Simulation summary

Task: estimate the r2SCAN result for HfCuAl (Imma).
Answer: magnitude of the spin contribution to the hafnium magnetic moment in the presence of SOC 0.48 μ_B and spin contribution to the total magnetic moment with SOC 0.92 μB per formula unit

Q: What does r2SCAN+rVV10 give for SrPuBr4 (R-3m)?
A: The magnitude of the spin contribution to the plutonium magnetic moment in the presence of SOC is 5.45 μ_B and the spin contribution to the total magnetic moment with SOC is 5.87 μB per formula unit.

Q: What does r2SCAN+U+rVV10 give for TlInVBr6 (P-31c)?
A: The magnitude of the spin contribution to the vanadium magnetic moment in the presence of SOC is 2.55 μ_B.

Q: What does r2SCAN+U give for K3NpO2F5 (I4_1/amd)?
A: The magnitude of the spin contribution to the neptunium magnetic moment in the presence of SOC is 0.72 μ_B and the spin contribution to the total magnetic moment with SOC is 0.91 μB per formula unit.

Q: What does r2SCAN+U give for Sr2MnCmO6 (P2_1/c)?
A: The magnitude of the spin contribution to the manganese magnetic moment in the presence of SOC is 2.86 μ_B, the abs(ms) on Cm (SOC) is 5.32 μ_B and the spin contribution to the total magnetic moment with SOC is 8.83 μB per formula unit.

Task: estimate the r2SCAN result for GdTa3O9 (C2/m).
Answer: magnitude of the spin contribution to the gadolinium magnetic moment in the presence of SOC 6.86 μ_B

Task: estimate the r2SCAN result for plutonium hexaboride (Pm-3m).
Answer: magnitude of the spin contribution to the plutonium magnetic moment in the presence of SOC 4.89 μ_B

Task: estimate the r2SCAN result for HfTi4Nb (P21/m).
Answer: magnitude of the spin contribution to the titanium magnetic moment in the presence of SOC 0.85 μ_B and magnitude of the spin contribution to the niobium magnetic moment in the presence of SOC 0.25 μ_B

Task: estimate the r2SCAN+rVV10 result for TlAmSe2 (R-3m).
Answer: magnitude of the spin contribution to the americium magnetic moment in the presence of SOC 5.81 μ_B

Task: estimate the r2SCAN result for Ag3NiSb3S8 (R-3m).
Answer: magnitude of the spin contribution to the nickel magnetic moment in the presence of SOC 1.45 μ_B

Task: estimate the r2SCAN+U result for SnVSbO6 (P4_2nm).
Answer: magnitude of the spin contribution to the vanadium magnetic moment in the presence of SOC 1.53 μ_B

Q: What does r2SCAN give for K4CaNp3O12 (Im-3m)?
A: The magnitude of the spin contribution to the neptunium magnetic moment in the presence of SOC is 0.89 μ_B.

Q: What does r2SCAN give for KNa2IrO4 (I-4)?
A: The magnitude of the spin contribution to the iridium magnetic moment in the presence of SOC is 0.62 μ_B, the magnitude of the spin contribution to the oxygen magnetic moment in the presence of SOC is 0.20 μ_B and the spin contribution to the total magnetic moment with SOC is 1.88 μB per formula unit.

Task: estimate the r2SCAN result for MnPd6Au12 (R-3).
Answer: magnitude of the spin contribution to the manganese magnetic moment in the presence of SOC 4.13 μ_B

Q: What does r2SCAN give for AgMgPt2O6 (Cmmm)?
A: The magnitude of the spin contribution to the silver magnetic moment in the presence of SOC is 0.38 μ_B.

Q: What does r2SCAN+U give for K5UO5 (C2/m)?
A: The magnitude of the spin contribution to the uranium magnetic moment in the presence of SOC is 0.83 μ_B.

Q: What does r2SCAN give for Ra2MgPaO6 (Fm-3m)?
A: The magnitude of the spin contribution to the oxygen magnetic moment in the presence of SOC is 0.00 μ_B and the spin contribution to the total magnetic moment with SOC is 0.00 μB per formula unit.

Task: estimate the r2SCAN result for L12 Mn3Ir.
Answer: magnitude of the spin contribution to the manganese magnetic moment in the presence of SOC 3.67 μ_B and spin contribution to the total magnetic moment with SOC 3.71 μB per formula unit

Task: estimate the r2SCAN result for La10Sn3Ge3 (P-62m).
Answer: magnitude of the spin contribution to the lanthanum magnetic moment in the presence of SOC 0.17 μ_B and spin contribution to the total magnetic moment with SOC 4.46 μB per formula unit

Q: What does r2SCAN+U+rVV10 give for FeTe2O5Br (P2_1/c)?
A: The magnitude of the spin contribution to the iron magnetic moment in the presence of SOC is 3.93 μ_B.

Q: What does r2SCAN+U give for Pb2CoTeO6 (R-3)?
A: The magnitude of the spin contribution to the cobalt magnetic moment in the presence of SOC is 2.63 μ_B.

Q: What does r2SCAN+U+rVV10 give for CuTa2F12 (P-1)?
A: The magnitude of the spin contribution to the copper magnetic moment in the presence of SOC is 0.83 μ_B and the spin contribution to the total magnetic moment with SOC is 1.00 μB per formula unit.

Q: What does r2SCAN give for Na4MnNp3N8 (P-1)?
A: The magnitude of the spin contribution to the manganese magnetic moment in the presence of SOC is 3.34 μ_B and the spin contribution to the total magnetic moment with SOC is 5.84 μB per formula unit.

Q: What does r2SCAN+U give for Eu4NiRe2O12 (R3m)?
A: The magnitude of the spin contribution to the europium magnetic moment in the presence of SOC is 6.55 μ_B, the magnitude of the spin contribution to the nickel magnetic moment in the presence of SOC is 1.65 μ_B and the spin contribution to the total magnetic moment with SOC is 29.81 μB per formula unit.

Q: What does r2SCAN+rVV10 give for NpTeI (Pmmn)?
A: The magnitude of the spin contribution to the neptunium magnetic moment in the presence of SOC is 3.68 μ_B.

Task: estimate the r2SCAN+U result for Ba2Y2CuPtO8 (Pnma).
Answer: magnitude of the spin contribution to the copper magnetic moment in the presence of SOC 0.67 μ_B

Task: estimate the r2SCAN result for Mn2AuC (R-3m).
Answer: magnitude of the spin contribution to the manganese magnetic moment in the presence of SOC 2.75 μ_B and magnitude of the spin contribution to the carbon magnetic moment in the presence of SOC 0.32 μ_B

Task: estimate the r2SCAN+U result for Co2PaO6 (P-31m).
Answer: magnitude of the spin contribution to the cobalt magnetic moment in the presence of SOC 0.29 μ_B

Q: What does r2SCAN+U give for KSrPuBr6 (P-31c)?
A: The magnitude of the spin contribution to the plutonium magnetic moment in the presence of SOC is 4.65 μ_B and the spin contribution to the total magnetic moment with SOC is 4.86 μB per formula unit.

Q: What does r2SCAN+rVV10 give for K4Pu3ZrS8 (R-3m)?
A: The magnitude of the spin contribution to the plutonium magnetic moment in the presence of SOC is 4.63 μ_B, the magnitude of the spin contribution to the zirconium magnetic moment in the presence of SOC is 0.25 μ_B and the spin contribution to the total magnetic moment with SOC is 15.53 μB per formula unit.

Q: What does r2SCAN give for CeCuPb (P6_3/mmc)?
A: The magnitude of the spin contribution to the cerium magnetic moment in the presence of SOC is 1.06 μ_B.

Q: What does r2SCAN+rVV10 give for RbLiPu2Se4 (Cmcm)?
A: The magnitude of the spin contribution to the plutonium magnetic moment in the presence of SOC is 4.64 μ_B.